{"formula": "calcium magnesium antimonide (Ca2MgSb2)", "sg": "No. 36", "xc": "r2SCAN+rVV10", "one-dimensional r.m.s. amplitude of vibration of calcium atoms at 0 K [Å]": 0.058, "one-dimensional r.m.s. amplitude of vibration of magnesium atoms at 0 K [Å]": 0.061, "one-dimensional r.m.s. amplitude of vibration of antimony atoms at 0 K [Å]": 0.042}
{"formula": "Ba2VPO7", "sg": "No. 8", "case": "neutral vacancy on the O sublattice (v(O)) (site 1 of 5), 33-atom host supercell, chemical potentials taken from the elemental phases", "xc": "hybrid DFT (HSE06)", "defect formation energy [eV]": 4.45}